First-principles data

When the (10-11) surface of CoBr2 (P-3m1) (ending in half a plane of Co over Br) is calculated with r2SCAN+U+rVV10, the magnetization integrated within the sphere around each topmost Co atom is 2.49 Bohr magnetons.
When the (001) surface of UMn2Ge2 (I4/mmm) (ending in half a plane of U over Ge) is calculated with DFT-r2SCAN, the magnetization integrated within the sphere around each topmost U atom is 2.57 Bohr magnetons.
We ran DFT-r2SCAN on VPt(101) surface (P4/mmm) (terminated by VPt over VPt) and found that its magnetization integrated within the sphere around each topmost V atom is 1.77 Bohr magnetons.
When the (001) surface of Sc5Si2Te (I4/mcm) (ending in half a plane of Te over 2 Sc) is calculated with DFT-r2SCAN, the magnetization integrated within the sphere around each topmost Sc atom is 0.24 Bohr magnetons.
When HfVGe(100) surface (P4/nmm) (terminated by HfVGe over HfVGe) is calculated with DFT-r2SCAN, the magnetization integrated within the sphere around each topmost V atom is 1.76 Bohr magnetons.
When the (01-12) surface of NiPtF6 (R-3) (ending in half a plane of F over 2 F and NiPt) is calculated with r2SCAN+U, the magnetization integrated within the sphere around each topmost Ni atom is 1.72 Bohr magnetons.
When the (010) surface of Ba5Mo2O10 (Cc) (ending in half a plane of Ba4O2 over O) is calculated with r2SCAN+U, the magnetization integrated within the sphere around each topmost Mo atom is 0.41 Bohr magnetons.
We ran DFT-r2SCAN on the (10-11) surface of ScCrN2 (R-3m) (ending in half a plane of Sc over N) and found that its magnetization integrated within the sphere around each topmost Cr atom is 2.15 Bohr magnetons.
When a (11-20)-oriented surface of millerite (nickel(II) sulfide) (terminated by S over Ni) is calculated with DFT-r2SCAN, the magnetization integrated within the sphere around each topmost Ni atom is 0.00 Bohr magnetons.
We ran r2SCAN+rVV10 on PdH2S4O14(101) surface (P2_1/c) (terminated by O (out of SO3) over H, SO (out of SO3), half a layer of O, half a layer of O, O, half a layer of O, 2 O (out of SO3), S, H, Pd, S, SO2 (out of SO3) and 2 O) and found that its magnetization integrated within the sphere around each topmost Pd atom is 0.00 Bohr magnetons.
We ran DFT-r2SCAN on Bi4FeS7(31-1) surface (C2/m) (terminated by S over Bi) and found that its magnetization integrated within the sphere around each topmost Fe atom is 3.32 Bohr magnetons.
We ran DFT-r2SCAN on TiFe2Pt(111) surface (P4/mmm) (terminated by TiFe2Pt over TiFe2Pt) and found that its magnetization integrated within the sphere around each topmost Ti atom is 1.09 Bohr magnetons and its magnetization integrated within the sphere around each topmost Fe atom is 2.97 Bohr magnetons.
We ran r2SCAN+rVV10 on Y5Fe2Te2(010) surface (Cmcm) (terminated by 2 Y over Fe) and found that its magnetization integrated within the sphere around each topmost Fe atom is 2.39 Bohr magnetons.
When ZnVP2O7(010) surface (P2_1/c) (terminated by Zn over V) is calculated with r2SCAN+U, the magnetization integrated within the sphere around each topmost V atom is 2.21 Bohr magnetons.
When Sc2Al(10-10) surface (P6_3/mmc) (terminated by ScAl over 2 Sc) is calculated with DFT-r2SCAN, the magnetization integrated within the sphere around each topmost Sc atom is 0.00 Bohr magnetons.
When the (110) surface of Rb2Mn3O4 (C2/c) (ending in Rb over O) is calculated with r2SCAN+U, the magnetization integrated within the sphere around each topmost Mn atom is 3.76 Bohr magnetons.
When ZnInVF6(001) surface (C2) (terminated by half a layer of In over 3 F) is calculated with r2SCAN+U, the magnetization integrated within the sphere around each topmost V atom is 1.52 Bohr magnetons.
When a (01-11)-oriented surface of potassium hexafluoroiridate(IV) (K2IrF6) (P-3m1) (terminated by 2 F over F) is calculated with DFT-r2SCAN, the magnetization integrated within the sphere around each topmost Ir atom is 0.50 Bohr magnetons.
We ran DFT-r2SCAN on hcp cobalt(10-10) surface (P6_3/mmc) (terminated by Co over Co) and found that its magnetization integrated within the sphere around each topmost Co atom is 2.05 Bohr magnetons.
We ran DFT-r2SCAN on the (210) surface of cubic SrRuO3 (Pm-3m) (ending in half a plane of SrO over RuO2) and found that its magnetization integrated within the sphere around each topmost Ru atom is 0.89 Bohr magnetons.
When YMnSi(103) surface (P4/nmm) (terminated by Si over Y (out of YMn), Mn (out of YMn) and Si) is calculated with DFT-r2SCAN, the magnetization integrated within the sphere around each topmost Mn atom is 3.67 Bohr magnetons.
When the (10-10) surface of MnSe (P63mc) (ending in MnSe over MnSe) is calculated with DFT-r2SCAN, the magnetization integrated within the sphere around each topmost Mn atom is 4.17 Bohr magnetons.
We ran r2SCAN+U on a (111)-oriented surface of vanadium sesquioxide (V2O3) (Iba2) (terminated by 3 O over 2 O) and found that its magnetization integrated within the sphere around each topmost V atom is 1.50 Bohr magnetons.
We ran r2SCAN+U+rVV10 on the (011) surface of Mn(H2PO4)2·2H2O (P21/c) (ending in half a plane of H4O2 over O, PO, H, HO, O, half a plane of H4O2 and H) and found that its magnetization integrated within the sphere around each topmost Mn atom is 4.21 Bohr magnetons.
We ran DFT-r2SCAN on VAuGa(001) surface (P4/nmm) (terminated by Au over Ga) and found that its magnetization integrated within the sphere around each topmost V atom is 1.42 Bohr magnetons.
When the (001) surface of BaIrO3 (C2/c) (ending in half a plane of Ir over O) is calculated with DFT-r2SCAN, the magnetization integrated within the sphere around each topmost Ir atom is 0.01 Bohr magnetons.
We ran r2SCAN+U on BaCrP2O7(001) surface (P-1) (terminated by BaO over PO2) and found that its magnetization integrated within the sphere around each topmost Cr atom is 3.09 Bohr magnetons.
When Ca2CrHfO6(10-1) surface (P2_1/c) (terminated by O over O and O) is calculated with r2SCAN+U, the magnetization integrated within the sphere around each topmost Cr atom is 1.50 Bohr magnetons.
When the (111) surface of MnRu (Pm-3m) (ending in half a plane of Ru over Mn) is calculated with DFT-r2SCAN, the magnetization integrated within the sphere around each topmost Mn atom is 3.94 Bohr magnetons.